Calculated properties

- YbGa5 (I4/mmm): r2SCAN+SOC (remark: The undoped crystal's own electrons and holes change the coefficient by 10 μV/K or more up to 10²¹ per cm³ at 300 K, up to 10²¹ at 600 K and up to 10²¹ at 900 K, and the second set's often at heavier doping and lower temperature too. Those values, of which some even have their sign reversed, hang on the overlap, and on giving electrons and holes the same relaxation time. r2SCAN can close a real gap) undoped Seebeck coefficient (300 K) -26 μV/K, undoped Seebeck coefficient (600 K) -32 μV/K, undoped Seebeck coefficient (900 K) -30 μV/K
- K2Sc2NpS6 (C2/m, no. 12): r2SCAN+rVV10 mean Bader basin volume (K) 21.5 Å³, mean Bader basin volume (Sc) 10.2 Å³, mean Bader basin volume (Np) 18.8 Å³, mean Bader basin volume (S) 32.1 Å³
- FeRh4Ga5 (P4/mmm, no. 123): r²SCAN resistivity times mean free path along worst axis 33.5 ×10⁻¹⁶ Ω m²
- spinel ZnFe2O4 (Fd-3m): PET-OMATPES (a learned potential that was trained on r2SCAN), at its own relaxed structure and not DFT's formation energy -1.62 eV/atom [experimental value: formation enthalpy = -1179.1 kJ/mol (cubic, 298 K)]
- Gd2MoO5 (Cm): r²SCAN (remark: the magnetic order is undecided) largest atomic moment 6.88 μB, magnetisation 0.04 T, lead of parallel spins over the best other order -4 meV per magnetic atom
- Ba4Sb2Te (I-42d), (100) surface: RPBE adsorption energy of N by RPBE 1.36 eV
- Sn2TeS6 (P-31m): r2SCAN+rVV10 exfoliation energy 16.1 meV/Å², exfoliation energy 64 meV/atom, layer ionisation energy 6.35 eV
- Mg6InSn (P4/mmm, no. 123): SevenNet-l3i5 (machine-learned potential) elastic constant C44 6.08 GPa, Poisson's ratio (Hill average) 0.410, longitudinal speed of sound in a polycrystal 3.864 km/s, transverse speed of sound in a polycrystal 1.509 km/s, elastic Debye temperature 179.8 K
- La3Mg2Pd3 (P63/mcm, no. 193): r²SCAN electrons outside the atoms per formula unit 0.13
- Tb3WO6(BO3) (P63), B vacancy: r2SCAN with HSE06 band edges (remark: further charges may be stable; 4f levels left out) transition level above valence band (-1/-3) 2.71 eV, transition level below conduction band (-1/-3) 2.15 eV
- KCoTaS3 (P21/m, no. 11): r²SCAN mean Bader charge (K) 0.82 e, mean Bader charge (Co) 0.43 e, mean Bader charge (Ta) 1.96 e, mean Bader charge (S) -1.07 e
- ZrIn2 (Pnma, no. 62): r²SCAN reflectance (450 nm) 51 %, reflectance (550 nm) 50 %, reflectance (633 nm) 51 %, reflectance (650 nm) 51 %
- BaCaZnTe3 (Cmcm, no. 63), hole transport: HSE06+SOC highest power factor over relaxation time (300 K) 4.9 ×10¹⁰ W/(m K² s), highest power factor over relaxation time (600 K) 14 ×10¹⁰ W/(m K² s), highest power factor over relaxation time (900 K) 24 ×10¹⁰ W/(m K² s)
- Ba2PbB6O12 (R-3): r²SCAN mean Bader basin volume (Ba) 25.4 Å³, mean Bader basin volume (Pb) 21.8 Å³, mean Bader basin volume (B) 1.7 Å³, mean Bader basin volume (O) 16.6 Å³
- La2Pd3Si2 (C2/m, no. 12): r²SCAN permittivity at 633 nm (ε1) -0.50, permittivity at 633 nm (ε2) 18
- Sc5AgSe8 (I-4): vdW-DF2 electron effective mass 1.19 m_e